DFT-r2SCAN run on Y4PdCu3 [Pmm2] finished: energy above hull = 6 meV/atom, cohesive energy = 4.44 eV/atom, states at Fermi level = 0.70 per eV per atom, unenhanced Sommerfeld coefficient = 13.12 mJ/(mol K²), density = 6.22 g/cm³
DFT-r2SCAN run on Pd14AgSn [P4/mmm] finished: energy above hull = 6 meV/atom, cohesive energy = 4.11 eV/atom, states at Fermi level = 1.24 per eV per atom, unenhanced Sommerfeld coefficient = 46.9 mJ/(mol K²), density = 11.64 g/cm³, formation energy with spin-orbit coupling = -0.140 eV/atom
DFT-r2SCAN run on Y4GaAl12 [Im-3m] finished: energy above hull = 75 meV/atom, cohesive energy = 4.05 eV/atom, states at Fermi level = 0.38 per eV per atom, unenhanced Sommerfeld coefficient = 15.1 mJ/(mol K²), density = 3.76 g/cm³
DFT-r2SCAN run on CoCu3Al4 [P4/mmm] finished: energy above hull = 21 meV/atom, cohesive energy = 4.15 eV/atom, states at Fermi level = 0.16 per eV per atom, unenhanced Sommerfeld coefficient = 3.12 mJ/(mol K²), density = 5.93 g/cm³
DFT-r2SCAN run on MnNi2ZnN [P4/mmm] finished: energy above hull = 82 meV/atom, cohesive energy = 4.02 eV/atom, states at Fermi level = 0.44 per eV per atom, unenhanced Sommerfeld coefficient = 5.25 mJ/(mol K²), density = 7.63 g/cm³
DFT-r2SCAN run on CrNiAl12 [Amm2] finished: energy above hull = 56 meV/atom, cohesive energy = 3.78 eV/atom, states at Fermi level = 0.30 per eV per atom, unenhanced Sommerfeld coefficient = 9.8 mJ/(mol K²), density = 3.41 g/cm³
DFT-r2SCAN run on LaCu2As2 [P4/nmm] finished: energy above hull = 53 meV/atom, cohesive energy = 4.24 eV/atom, states at Fermi level = 0.18 per eV per atom, unenhanced Sommerfeld coefficient = 2.05 mJ/(mol K²), density = 7.48 g/cm³
DFT-r2SCAN run on Sc6Ge2BiSe3 [C2/m] finished: energy above hull = 35 meV/atom, cohesive energy = 4.87 eV/atom, states at Fermi level = 0.23 per eV per atom, unenhanced Sommerfeld coefficient = 6.5 mJ/(mol K²), density = 5.44 g/cm³, formation energy with spin-orbit coupling = -1.380 eV/atom